Calculated properties

When NiFe2Ti3(PO4)6 (space group P1) is calculated with r2SCAN+U, the Ni 3d PDOS per atom integrated over occupied states is 8.2, the nickel 3d band centre (filled states only, valence band top at zero) is -2.55 eV, the Fe 3d PDOS per atom integrated over occupied states is 6.1, the iron 3d band centre (filled states only, valence band top at zero) is -3.55 eV, the Ti 3d PDOS per atom integrated over occupied states is 1.9 and the titanium 3d band centre (filled states only, valence band top at zero) is -5.35 eV.
We ran r2SCAN+U on CaMn6SiO12 (space group I41/acd) and found that its Mn 3d PDOS per atom integrated over occupied states is 4.9, its manganese 3d band centre (filled states only, valence band top at zero) is -3.97 eV, its Si 3p PDOS per atom integrated over occupied states is 0.9, its silicon 3p band centre (filled states only, valence band top at zero) is -5.78 eV, its O 2p PDOS per atom integrated over occupied states is 5.1 and its oxygen 2p band centre (filled states only, valence band top at zero) is -3.82 eV.
We ran r2SCAN+rVV10 on monoclinic Bi2In2Au2Pt (space group C2/m) and found that its Pt 5d PDOS per atom integrated over occupied states is 9.0, its band center ε_5d − E_F of occupied Pt states is -3.54 eV, its Au 5d PDOS per atom integrated over occupied states is 9.6, its band center ε_5d − E_F of occupied Au states is -4.96 eV, its In 5s PDOS per atom integrated over occupied states is 1.4 and its band center ε_5s − E_F of occupied In states is -5.43 eV.
When BaCaHgSb2 (space group Cmc21) is calculated with r2SCAN+rVV10, the Sb 5p PDOS per atom integrated over occupied states is 4.7 and the antimony 5p band centre (filled states only, valence band top at zero) is -1.99 eV.
When orthorhombic In2Cu (space group Fddd) is calculated with r2SCAN, the Cu 3d PDOS per atom integrated over occupied states is 9.7, the band center ε_3d − E_F of occupied Cu states is -3.56 eV, the In 5s PDOS per atom integrated over occupied states is 1.2, the band center ε_5s − E_F of occupied In states is -5.21 eV, the In 5p PDOS per atom integrated over occupied states is 2.0 and the band center ε_5p − E_F of occupied In states is -3.77 eV.
When tetragonal Mo2ThSi2C (space group P4/mmm) is calculated with r2SCAN, the Th 6d PDOS per atom integrated over occupied states is 2.6, the Th 5f PDOS per atom integrated over occupied states is 0.7, the band center ε_5f − E_F of occupied Th states is -1.85 eV, the Mo 4d PDOS per atom integrated over occupied states is 5.3, the band center ε_4d − E_F of occupied Mo states is -3.13 eV and the Si 3p PDOS per atom integrated over occupied states is 2.7.
We ran r2SCAN+U on trigonal PuInMgCl6 (space group P-31c) and found that its Cl 3p PDOS per atom integrated over occupied states is 5.5 and its chlorine 3p band centre (filled states only, valence band top at zero) is -2.84 eV.
We ran r2SCAN+rVV10 on triclinic C28H34N8O8S2 (space group P-1) and found that its N 2p PDOS per atom integrated over occupied states is 3.9, its nitrogen 2p band centre (filled states only, valence band top at zero) is -5.25 eV, its S 3p PDOS per atom integrated over occupied states is 1.4 and its sulfur 3p band centre (filled states only, valence band top at zero) is -6.94 eV.
We ran r2SCAN on orthorhombic PdBaP2O7 (space group Pnma) and found that its Ba 5p PDOS per atom integrated over occupied states is 5.9, its barium 5p band centre (filled states only, valence band top at zero) is -12.11 eV, its Pd 4d PDOS per atom integrated over occupied states is 8.6, its palladium 4d band centre (filled states only, valence band top at zero) is -2.59 eV, its P 3p PDOS per atom integrated over occupied states is 1.1 and its phosphorus 3p band centre (filled states only, valence band top at zero) is -7.08 eV.
When tetragonal Pd3V2 (space group I4/mmm) is calculated with r2SCAN, the V 3d PDOS per atom integrated over occupied states is 3.8, the band center ε_3d − E_F of occupied V states is -1.80 eV, the Pd 4d PDOS per atom integrated over occupied states is 9.3 and the band center ε_4d − E_F of occupied Pd states is -3.47 eV.
When YMgRhIr (space group F-43m) is calculated with r2SCAN, the Y 4d PDOS per atom integrated over occupied states is 2.3, the band center ε_4d − E_F of occupied Y states is -2.67 eV, the Rh 4d PDOS per atom integrated over occupied states is 8.6, the band center ε_4d − E_F of occupied Rh states is -2.04 eV, the Ir 5d PDOS per atom integrated over occupied states is 8.3 and the band center ε_5d − E_F of occupied Ir states is -2.13 eV.
We ran r2SCAN+rVV10 on monoclinic CePbNa2Se4 (space group P2/m) and found that its Se 4p PDOS per atom integrated over occupied states is 4.7 and its selenium 4p band centre (filled states only, valence band top at zero) is -1.93 eV.
We ran r2SCAN+rVV10 on monoclinic C12H12MnN10O2S2 (space group P2_1/c) and found that its N 2p PDOS per atom integrated over occupied states is 3.1, its nitrogen 2p band centre (filled states only, valence band top at zero) is -5.38 eV, its H 1s PDOS per atom integrated over occupied states is 0.5, its hydrogen 1s band centre (filled states only, valence band top at zero) is -7.84 eV, its S 3p PDOS per atom integrated over occupied states is 4.4 and its sulfur 3p band centre (filled states only, valence band top at zero) is -2.62 eV.
When Rh6IrZn (space group C2/m) is calculated with r2SCAN, the Rh 4d PDOS per atom integrated over occupied states is 8.2, the band center ε_4d − E_F of occupied Rh states is -3.04 eV, the Ir 5d PDOS per atom integrated over occupied states is 7.8, the band center ε_5d − E_F of occupied Ir states is -3.66 eV, the Zn 3d PDOS per atom integrated over occupied states is 10 and the band center ε_3d − E_F of occupied Zn states is -7.20 eV.
We ran r2SCAN+rVV10 on monoclinic C8H6Cl4CuN4 (space group P2_1/c) and found that its H 1s PDOS per atom integrated over occupied states is 0.6, its hydrogen 1s band centre (filled states only, valence band top at zero) is -6.46 eV, its Cl 3p PDOS per atom integrated over occupied states is 5.3 and its chlorine 3p band centre (filled states only, valence band top at zero) is -2.59 eV.
When C6H6AgN3O4 (space group P21/c) is calculated with r2SCAN+rVV10, the N 2p PDOS per atom integrated over occupied states is 3.4, the nitrogen 2p band centre (filled states only, valence band top at zero) is -5.70 eV, the H 1s PDOS per atom integrated over occupied states is 0.6 and the hydrogen 1s band centre (filled states only, valence band top at zero) is -6.66 eV.
When tetragonal ZnAu4Ba2Ge3 (space group P-4m2) is calculated with r2SCAN, the Ba 5p PDOS per atom integrated over occupied states is 6.0, the band center ε_5p − E_F of occupied Ba states is -13.50 eV, the Au 5d PDOS per atom integrated over occupied states is 9.7, the band center ε_5d − E_F of occupied Au states is -4.91 eV, the Zn 3d PDOS per atom integrated over occupied states is 10 and the band center ε_3d − E_F of occupied Zn states is -7.71 eV.
We ran r2SCAN+U on monoclinic Ti4YCa3O12 (space group Pm) and found that its Y 4d PDOS per atom integrated over occupied states is 1.1, its band center ε_4d − E_F of occupied Y states is -6.01 eV, its Ti 3d PDOS per atom integrated over occupied states is 2.0, its band center ε_3d − E_F of occupied Ti states is -5.99 eV, its O 2p PDOS per atom integrated over occupied states is 5.1 and its band center ε_2p − E_F of occupied O states is -5.41 eV.
We ran r2SCAN on monoclinic SnAuAs2 (space group C2/m) and found that its Au 5d PDOS per atom integrated over occupied states is 9.5, its band center ε_5d − E_F of occupied Au states is -5.26 eV, its Sn 5s PDOS per atom integrated over occupied states is 1.7, its band center ε_5s − E_F of occupied Sn states is -6.91 eV, its Sn 5p PDOS per atom integrated over occupied states is 2.4 and its band center ε_5p − E_F of occupied Sn states is -3.58 eV.
When tetragonal PdCaF4 (space group I4/mcm) is calculated with r2SCAN, the Pd 4d PDOS per atom integrated over occupied states is 8.4, the palladium 4d band centre (filled states only, valence band top at zero) is -1.37 eV, the F 2p PDOS per atom integrated over occupied states is 5.7 and the fluorine 2p band centre (filled states only, valence band top at zero) is -4.57 eV.
When rhombohedral In5Ag12Sr2 (space group R-3m) is calculated with r2SCAN, the Ag 4d PDOS per atom integrated over occupied states is 9.8, the band center ε_4d − E_F of occupied Ag states is -4.94 eV, the In 5s PDOS per atom integrated over occupied states is 1.2, the band center ε_5s − E_F of occupied In states is -5.95 eV, the In 5p PDOS per atom integrated over occupied states is 2.6 and the band center ε_5p − E_F of occupied In states is -3.13 eV.
We ran r2SCAN+rVV10 on triclinic C16H30Si2 (space group P-1) and found that its Si 3p PDOS per atom integrated over occupied states is 1.9, its C 2p PDOS per atom integrated over occupied states is 3.4, its carbon 2p band centre (filled states only, valence band top at zero) is -4.58 eV, its H 1s PDOS per atom integrated over occupied states is 0.6 and its hydrogen 1s band centre (filled states only, valence band top at zero) is -4.75 eV.
When orthorhombic SnAu3Y2 (space group Pmm2) is calculated with r2SCAN, the Sn 5p PDOS per atom integrated over occupied states is 3.1 and the band center ε_5p − E_F of occupied Sn states is -3.05 eV.
We ran r2SCAN+U on AgCoF3 (space group R-3c) and found that its Ag 4d PDOS per atom integrated over occupied states is 10, its silver 4d band centre (filled states only, valence band top at zero) is -0.88 eV, its Co 3d PDOS per atom integrated over occupied states is 7.1, its cobalt 3d band centre (filled states only, valence band top at zero) is -2.25 eV, its F 2p PDOS per atom integrated over occupied states is 5.7 and its fluorine 2p band centre (filled states only, valence band top at zero) is -4.16 eV.
When monoclinic IrCaTl2O6 (space group P2_1/c) is calculated with r2SCAN, the O 2p PDOS per atom integrated over occupied states is 4.9 and the band center ε_2p − E_F of occupied O states is -3.84 eV.
When orthorhombic PdCaBa2 (space group Pnna) is calculated with r2SCAN, the Ba 5p PDOS per atom integrated over occupied states is 6.0, the band center ε_5p − E_F of occupied Ba states is -14.46 eV, the Pd 4d PDOS per atom integrated over occupied states is 9.7 and the band center ε_4d − E_F of occupied Pd states is -3.12 eV.
When La12Ir6Sn (space group Im-3) is calculated with r2SCAN, the Sn 5s PDOS per atom integrated over occupied states is 1.5, the band center ε_5s − E_F of occupied Sn states is -6.88 eV, the Sn 5p PDOS per atom integrated over occupied states is 3.1 and the band center ε_5p − E_F of occupied Sn states is -1.43 eV.
When orthorhombic BiBa2RbO5 (space group Immm) is calculated with r2SCAN, the Bi 6p PDOS per atom integrated over occupied states is 1.1, the bismuth 6p band centre (filled states only, valence band top at zero) is -3.30 eV, the O 2p PDOS per atom integrated over occupied states is 5.2 and the oxygen 2p band centre (filled states only, valence band top at zero) is -1.24 eV.
When Ba5Ga5Ge (space group P-6m2) is calculated with r2SCAN, the Ba 5p PDOS per atom integrated over occupied states is 5.9, the band center ε_5p − E_F of occupied Ba states is -14.19 eV, the Ga 4s PDOS per atom integrated over occupied states is 1.2, the band center ε_4s − E_F of occupied Ga states is -6.01 eV, the Ga 4p PDOS per atom integrated over occupied states is 2.6 and the band center ε_4p − E_F of occupied Ga states is -2.49 eV.
We ran r2SCAN on orthorhombic GaZn2Zr2 (space group Cmmm) and found that its Zr 4d PDOS per atom integrated over occupied states is 3.4, its band center ε_4d − E_F of occupied Zr states is -1.69 eV, its Zn 3d PDOS per atom integrated over occupied states is 9.9, its band center ε_3d − E_F of occupied Zn states is -7.32 eV, its Ga 4s PDOS per atom integrated over occupied states is 1.2 and its band center ε_4s − E_F of occupied Ga states is -6.60 eV.
We ran r2SCAN on tetragonal CuIr3La2Ge4 (space group P-4m2) and found that its Cu 3d PDOS per atom integrated over occupied states is 9.7, its band center ε_3d − E_F of occupied Cu states is -3.34 eV, its Ge 4s PDOS per atom integrated over occupied states is 1.4, its band center ε_4s − E_F of occupied Ge states is -9.19 eV, its Ge 4p PDOS per atom integrated over occupied states is 2.8 and its band center ε_4p − E_F of occupied Ge states is -3.64 eV.
When tetragonal LaGdP2O8 (space group I-4m2) is calculated with r2SCAN, the Gd 4f PDOS per atom integrated over occupied states is 7.1, the gadolinium 4f band centre (filled states only, valence band top at zero) is -2.52 eV, the P 3p PDOS per atom integrated over occupied states is 1.0, the phosphorus 3p band centre (filled states only, valence band top at zero) is -4.85 eV, the O 2p PDOS per atom integrated over occupied states is 4.9 and the oxygen 2p band centre (filled states only, valence band top at zero) is -2.42 eV.